r²SCAN+U+rVV10 gives triclinic CF$_{7}$Ti (P-1) a volume of the conventional unit cell (Z = 2) of 240.8 Å³ and a volume per atom of 13.38 Å³.

r²SCAN gives hexagonal MoN (molybdenum mononitride) (P6$_{3}$/mmc) a volume of the conventional unit cell (Z = 4) of 79.89 Å³.

GGA-PBEsol gives cubic Ga$_{3}$Ge (Fm-3m) a volume of the conventional unit cell of 291.3 Å³ and a number of formula units Z of 4.

GFN1-xTB (tight binding) predicts that TiSe (P-6m2) has a volume of the conventional unit cell (2 atoms) of 36.53 Å³ and a volume per atom of 18.27 Å³.

GGA-PBEsol gives MoSi2-type AlCr$_{2}$ a volume of the conventional unit cell of 73.14 Å³ and a number of formula units Z of 2.

r²SCAN predicts that Rb2AgF5 (P4/mmm) has a volume of the conventional unit cell of 157.0 Å³, a number of atoms in the cell of 8 and a volume per atom of 19.63 Å³.

HISS predicts that rhombohedral Al$_{4}$Ni (R-3m) has a volume of the conventional unit cell (hexagonal axes) of 218.1 Å³ and a number of atoms in the cell of 15.

r²SCAN+rVV10 gives IrPtSi2 (Pmc21) a volume of the conventional unit cell of 116.2 Å³ and a number of atoms in the cell of 8.

r²SCAN+rVV10 gives cubic Ba$_{2}$HfO$_{6}$Pt (Fm-3m) a volume of the conventional unit cell of 544.0 Å³, a number of formula units Z of 4 and a volume per atom of 13.60 Å³.

vdW-DF2 gives cubic lutetium dihydride a volume of the conventional unit cell (Z = 4) of 133.4 Å³ and a volume per atom of 11.12 Å³.

r²SCAN gives CuGa2Si2 (P2/c) a volume of the conventional unit cell of 1409 Å³ and a number of formula units Z of 16.

r²SCAN+SOC predicts that orthorhombic Al$_{4}$Nb$_{3}$TaV$_{4}$ (Pmm2) has a volume of the conventional unit cell of 186.1 Å³ and a number of formula units Z of 1.